Simulation summary

[MACE-MPA-0 (machine-learned potential)] Pd6InPb [P4/mmm]: cell volume V (Z = 1) = 137.5 Å³
[r2SCAN+SOC] Hf2MoN [Immm]: cell volume = 128.5 Å³, number of atoms in the cell = 8
[LAK] La6In2CN [Fm-3m]: volume of the unit cell = 1179 Å³, number of atoms in the cell = 40
[PBE] BiScO3 [Pmm2]: unit cell volume (5 atoms) = 76.73 Å³
[r2SCAN] GdHg2Cd [Fm-3m]: unit-cell volume (Z = 4) = 371.0 Å³, volume per atom = 23.19 Å³
[rev-vdW-DF2] MgSnO2 [Pm]: unit-cell volume = 61.73 Å³, number of formula units Z = 1
[PBEsol] Nb5MoN6 [P-31m]: unit cell volume (12 atoms) = 125.6 Å³
[WC] Ca2La4Sn2CN [I4/mmm]: volume of the unit cell (20 atoms) = 519.5 Å³, volume per atom = 25.97 Å³
[SevenNet-l3i5 (machine-learned potential)] In4Al4P4Sb3As [Cm]: unit-cell volume = 873.5 Å³, number of formula units Z = 2
[SOGGA] Ta5Pt2 [I4/mmm]: conventional cell volume = 236.0 Å³, number of formula units Z = 2
[HSE06] BaSnNb2O8 [C2/m]: cell volume (24 atoms) = 424.3 Å³, volume per atom = 17.68 Å³
[LDA+U] KLuTe4 [P4/nbm]: volume of the conventional unit cell (Z = 2) = 369.0 Å³, volume per atom = 30.75 Å³
[AM05] YBiV2O8 [I-4m2]: volume of the conventional unit cell (24 atoms) = 335.6 Å³
[r2SCAN] Al2Si2O7 [C2/c]: unit cell volume = 462.9 Å³, number of formula units Z = 4
[r2SCAN] WPd4 [R-3m]: volume of the unit cell (hexagonal axes) = 225.8 Å³, number of atoms in the cell = 15
[r2SCAN+rVV10] Ca9Sb4As2O2 [I4/m]: unit-cell volume = 874.5 Å³, number of formula units Z = 2, volume per atom = 25.72 Å³
[PBE] 2H delafossite AgAlO2: cell volume V (Z = 2) = 91.36 Å³, volume per atom = 11.42 Å³
[r2SCAN+rVV10] Zr4C2TeSe [P-6m2]: unit-cell volume = 138.1 Å³, number of formula units Z = 1, volume per atom = 17.26 Å³
[HSE06] Mo3Cu2 [I4/mmm]: unit cell volume (Z = 2) = 141.2 Å³
[r2SCAN] ZrVSb [P4/nmm]: cell volume V = 116.0 Å³, number of formula units Z = 2
[N12] Pt7Cu [Fm-3m]: cell volume V = 471.6 Å³, number of atoms in the cell = 32
[r2SCAN+U] Sc3VO6 [R-3]: unit cell volume (hexagonal axes) = 690.6 Å³, number of formula units Z = 6
[r2SCAN] CaMg4O5 [R-3m]: unit cell volume (hexagonal axes, 30 atoms) = 304.2 Å³, volume per atom = 10.14 Å³
[PBE+D3(BJ)] TiSnSe4 [P3m1]: conventional cell volume = 141.1 Å³, number of atoms in the cell = 6